{"compound": "BiF3", "space_group": "Cmcm", "method": "r2SCAN meta-GGA", "unit-cell volume [Å³]": 217.8, "number of atoms in the cell": 16, "volume per atom [Å³]": 13.61}